crystal; symmetry; functional; bulk modulus K [GPa]
MoAg2; Immm, #71; PET-OMat-S (machine-learned potential); 137